First-principles data

Calculations on C on Al's site next to La on Al's site in alpha-Al2O3 (R-3c) with HSE (remark: C_Al–La_Al(-3) has rearranged away from the named sites) yield a transition level above valence band (-2/-3) of 6.33 eV and a transition level below conduction band (-2/-3) of 1.78 eV.